[r2SCAN with spin–orbit coupling] Cu2HgSiSe4 (I-42m) (remark: The undoped crystal's own electrons and holes change the coefficient by 10 μV/K or more up to 10¹⁸ per cm³ at 300 K, up to 10¹⁹ at 600 K and up to 10²⁰ at 900 K, and the second set's often at heavier doping and lower temperature too. Those values, of which some even have their sign reversed, hang on the gap, and on giving electrons and holes the same relaxation time. r2SCAN usually makes a gap too narrow. HSE06 gives these bands a gap of 0.88 eV): undoped conductivity over relaxation time (a, 300 K) = 0.029 ×10¹⁸ per Ω m s, undoped conductivity over relaxation time (a, 600 K) = 0.51 ×10¹⁸ per Ω m s, undoped conductivity over relaxation time (a, 900 K) = 1.8 ×10¹⁸ per Ω m s, undoped conductivity over relaxation time (c, 300 K) = 0.030 ×10¹⁸ per Ω m s, undoped conductivity over relaxation time (c, 600 K) = 0.49 ×10¹⁸ per Ω m s, undoped conductivity over relaxation time (c, 900 K) = 1.4 ×10¹⁸ per Ω m s
[r2SCAN with spin–orbit coupling] LuBiO4 (P21/c) (remark: The undoped crystal's own electrons and holes change the coefficient by 10 μV/K or more up to 10¹⁹ per cm³ at 900 K, and the second set's often at heavier doping and lower temperature too. Those values, of which some even have their sign reversed, hang on the gap, and on giving electrons and holes the same relaxation time. r2SCAN usually makes a gap too narrow. HSE06 gives these bands a gap of 2.15 eV; The holes are so heavy that they may hop rather than move in bands, which the calculation assumes): undoped conductivity over relaxation time (best conducting, 900 K) = 0.017 ×10¹⁸ per Ω m s, undoped conductivity over relaxation time (second, 900 K) = 0.014 ×10¹⁸ per Ω m s, undoped conductivity over relaxation time (third, 900 K) = 0.014 ×10¹⁸ per Ω m s
[HSE06 with spin–orbit coupling] La3Si3Cl2 (C2/m): undoped conductivity over relaxation time (best conducting, 300 K) = 200 ×10¹⁸ per Ω m s, undoped conductivity over relaxation time (best conducting, 600 K) = 200 ×10¹⁸ per Ω m s, undoped conductivity over relaxation time (best conducting, 900 K) = 200 ×10¹⁸ per Ω m s, undoped conductivity over relaxation time (second, 300 K) = 44 ×10¹⁸ per Ω m s, undoped conductivity over relaxation time (second, 600 K) = 44 ×10¹⁸ per Ω m s, undoped conductivity over relaxation time (second, 900 K) = 44 ×10¹⁸ per Ω m s
[r2SCAN with spin–orbit coupling] Ca2Bi2O2S3 (C2/m): undoped conductivity over relaxation time (900 K) = 0.00092 ×10¹⁸ per Ω m s
[r2SCAN with spin–orbit coupling] LiIrSn4 (I4/mcm) (remark: The undoped crystal's own electrons and holes change the coefficient by 10 μV/K or more up to 10²¹ per cm³ at 300 K, up to 10²¹ at 600 K and up to 10²¹ at 900 K, and the second set's often at heavier doping and lower temperature too. Those values, of which some even have their sign reversed, hang on the overlap, and on giving electrons and holes the same relaxation time. HSE06 gives these bands no gap): undoped conductivity over relaxation time (300 K) = 110 ×10¹⁸ per Ω m s, undoped conductivity over relaxation time (600 K) = 130 ×10¹⁸ per Ω m s, undoped conductivity over relaxation time (900 K) = 150 ×10¹⁸ per Ω m s
[HSE06 with spin–orbit coupling] Sn4TeS3 (Pm): undoped conductivity over relaxation time (600 K) = 0.011 ×10¹⁸ per Ω m s, undoped conductivity over relaxation time (900 K) = 0.16 ×10¹⁸ per Ω m s
[r2SCAN with spin–orbit coupling] Ca3InAs2N (Immm) (remark: The undoped crystal's own electrons and holes change the coefficient by 10 μV/K or more up to 10¹⁹ per cm³ at 300 K, up to 10²⁰ at 600 K and up to 10²⁰ at 900 K, and the second set's often at heavier doping and lower temperature too. Those values, of which some even have their sign reversed, hang on the gap, and on giving electrons and holes the same relaxation time. r2SCAN usually makes a gap too narrow. HSE06 gives these bands a gap of 0.02 eV): undoped conductivity over relaxation time (a, 300 K) = 0.37 ×10¹⁸ per Ω m s, undoped conductivity over relaxation time (a, 600 K) = 1.4 ×10¹⁸ per Ω m s, undoped conductivity over relaxation time (a, 900 K) = 3.5 ×10¹⁸ per Ω m s, undoped conductivity over relaxation time (b, 300 K) = 1.4 ×10¹⁸ per Ω m s, undoped conductivity over relaxation time (b, 600 K) = 3.8 ×10¹⁸ per Ω m s, undoped conductivity over relaxation time (b, 900 K) = 7.1 ×10¹⁸ per Ω m s
[HSE06 with spin–orbit coupling] ZnIn2TeSe3 (P1): undoped conductivity over relaxation time (best conducting, 900 K) = 0.00035 ×10¹⁸ per Ω m s, undoped conductivity over relaxation time (second, 900 K) = 0.00021 ×10¹⁸ per Ω m s, undoped conductivity over relaxation time (third, 900 K) = 0.00019 ×10¹⁸ per Ω m s
[r2SCAN with spin–orbit coupling] LaAg5F8 (I-4m2) (remark: The undoped crystal's own electrons and holes change the coefficient by 10 μV/K or more up to 10¹⁹ per cm³ at 900 K, and the second set's often at heavier doping and lower temperature too. Those values hang on the gap, and on giving electrons and holes the same relaxation time. r2SCAN usually makes a gap too narrow. HSE06 gives these bands a gap of 2.62 eV; The holes are so heavy that they may hop rather than move in bands, which the calculation assumes): undoped conductivity over relaxation time (900 K) = 0.0082 ×10¹⁸ per Ω m s
[r2SCAN with spin–orbit coupling] low-temperature monoclinic barium bismuthate (P21/c) (remark: The undoped crystal's own electrons and holes change the coefficient by 10 μV/K or more up to 10¹⁸ per cm³ at 300 K, up to 10²⁰ at 600 K and up to 10²⁰ at 900 K, and the second set's often at heavier doping and lower temperature too. Those values, of which some even have their sign reversed, hang on the gap, and on giving electrons and holes the same relaxation time. r2SCAN usually makes a gap too narrow. HSE06 gives these bands a gap of 0.60 eV): undoped conductivity over relaxation time (300 K) = 0.044 ×10¹⁸ per Ω m s, undoped conductivity over relaxation time (600 K) = 1.1 ×10¹⁸ per Ω m s, undoped conductivity over relaxation time (900 K) = 4.0 ×10¹⁸ per Ω m s
[HSE06 with spin–orbit coupling] Ag2BeSnSe4 (I-42m): undoped conductivity over relaxation time (a, 600 K) = 0.0069 ×10¹⁸ per Ω m s, undoped conductivity over relaxation time (a, 900 K) = 0.12 ×10¹⁸ per Ω m s, undoped conductivity over relaxation time (c, 600 K) = 0.0037 ×10¹⁸ per Ω m s, undoped conductivity over relaxation time (c, 900 K) = 0.060 ×10¹⁸ per Ω m s
[r2SCAN with spin–orbit coupling] iron trialuminide (P42/mnm) (remark: The undoped crystal's own electrons and holes change the coefficient by 10 μV/K or more up to 10¹⁸ per cm³ at 300 K, up to 10¹⁹ at 600 K and up to 10²⁰ at 900 K, and the second set's often at heavier doping and lower temperature too. Those values hang on the gap, and on giving electrons and holes the same relaxation time. HSE06 gives these bands a gap of 0.65 eV): undoped conductivity over relaxation time (300 K) = 0.014 ×10¹⁸ per Ω m s, undoped conductivity over relaxation time (600 K) = 0.54 ×10¹⁸ per Ω m s, undoped conductivity over relaxation time (900 K) = 2.2 ×10¹⁸ per Ω m s